Task: estimate the r2SCAN result for ScNiB3 in P-6m2, no. 187.
Answer: volume of the unit cell 186.2 Å³, number of atoms in the cell 20 and volume per atom 9.310 Å³

Q: What does PET-OMat-S (machine-learned potential) give for Cu2Ga2SeS3 in C2?
A: The unit-cell volume is 318.7 Å³, the number of atoms in the cell is 16 and the volume per atom is 19.92 Å³.

Q: What does PBEsol give for Sc2In2AlN5 in R3m, no. 160?
A: The cell volume (hexagonal axes) is 335.1 Å³, the number of atoms in the cell is 30 and the volume per atom is 11.17 Å³.

Q: What does PBEsol give for CSi3 in Imm2, no. 44?
A: The conventional cell volume (16 atoms) is 235.8 Å³.

Q: What does r2SCAN give for CsK2As in Fm-3m, no. 225?
A: The conventional cell volume (Z = 4) is 567.0 Å³.

Task: estimate the r2SCAN result for BaMg2Au3 in P4/mmm, no. 123.
Answer: volume of the unit cell 129.3 Å³, number of atoms in the cell 6 and volume per atom 21.54 Å³

Task: estimate the optB86b-vdW result for BiSn5Se6 in P2_1/m, no. 11.
Answer: unit-cell volume 647.3 Å³ and number of formula units Z 2

Q: What does PBEsol give for V2Be3Zn in P6_3/mmc, no. 194?
A: The unit-cell volume is 124.1 Å³ and the number of formula units Z is 2.

Task: estimate the r2SCAN result for TiSb in P213.
Answer: cell volume 156.8 Å³ and number of formula units Z 4

Task: estimate the optB88-vdW result for CeOs4P12 in Im-3.
Answer: cell volume V (34 atoms) 542.0 Å³

Task: estimate the SCAN result for Rh2B3 in P6_3/mmc, no. 194.
Answer: unit cell volume (Z = 2) 96.68 Å³

Task: estimate the PBEsol result for LaNiO6I in P312, no. 149.
Answer: volume of the conventional unit cell 119.5 Å³ and number of formula units Z 1

Task: estimate the PBEsol result for Cd2Mn2PAs in P4mm, no. 99.
Answer: unit cell volume 99.80 Å³, number of atoms in the cell 6 and volume per atom 16.63 Å³

Task: estimate the CHGNet 0.3.0 (machine-learned potential) result for NiCO3 in R-3c.
Answer: unit cell volume (hexagonal axes, Z = 6) 283.2 Å³ and volume per atom 9.440 Å³

Task: estimate the SCAN result for L12 NbIr3.
Answer: cell volume 57.25 Å³ and number of formula units Z 1

Task: estimate the r2SCAN+D4 result for MgCd2BeS4 in Pm, no. 6.
Answer: unit-cell volume (8 atoms) 171.7 Å³

Task: estimate the r2SCAN result for AgHgSF in Pmma, no. 51.
Answer: unit cell volume 347.2 Å³ and number of formula units Z 4

Q: What does PBEsol give for Zn6S5Se in P3m1, no. 156?
A: The volume of the conventional unit cell (12 atoms) is 237.0 Å³.

Task: estimate the MACE-MPA-0 (machine-learned potential) result for wadsleyite (dimagnesium silicate).
Answer: cell volume V (Z = 8) 559.0 Å³

Q: What does r2SCAN+U+rVV10 give for NaAgCuBr5 in C2/c, no. 15?
A: The cell volume V is 894.4 Å³ and the number of atoms in the cell is 32.

Q: What does r2SCAN give for Sc3RhPdGa3Ge in P-6, no. 174?
A: The volume of the unit cell is 156.0 Å³ and the number of atoms in the cell is 9.

Q: What does r2SCAN+U give for RhTaVO6 in P4_2nm, no. 102?
A: The cell volume (Z = 2) is 193.0 Å³.

Task: estimate the r2SCAN result for Nb in Im-3m.
Answer: conventional cell volume (2 atoms) 35.99 Å³

Q: What does PBEsol0 give for CdInAsTe in R3m, no. 160?
A: The volume of the conventional unit cell (hexagonal axes, Z = 3) is 364.1 Å³.

Task: estimate the PET-OMat-S (machine-learned potential) result for CsTlF3 in Fm-3m.
Answer: cell volume V 925.9 Å³ and number of atoms in the cell 40

Task: estimate the PBEsol result for Gd2Cu2GeSn in P-6m2.
Answer: unit-cell volume 121.7 Å³ and number of atoms in the cell 6

Task: estimate the r2SCAN result for InGaSTe in Ima2, no. 46.
Answer: cell volume 451.1 Å³, number of formula units Z 4 and volume per atom 28.20 Å³

Q: What does LDA give for OsTlOCl4 in C2/m?
A: The unit-cell volume is 283.0 Å³, the number of atoms in the cell is 14 and the volume per atom is 20.21 Å³.

Q: What does PET-MAD-S 1.6 (machine-learned potential) give for Mo2CSi in R-3m?
A: The conventional cell volume (hexagonal axes, Z = 3) is 152.6 Å³.

Q: What does r2SCAN+rVV10 give for Fe2SBr2 in Pc, no. 7?
A: The unit-cell volume is 223.8 Å³ and the number of formula units Z is 2.

Q: What does r2SCAN give for Ti4MoB2As in I4/mcm, no. 140?
A: The cell volume V is 424.0 Å³ and the number of atoms in the cell is 32.

Q: What does r2SCAN give for NaAcRh4 in F-43m, no. 216?
A: The unit cell volume (24 atoms) is 442.8 Å³ and the volume per atom is 18.45 Å³.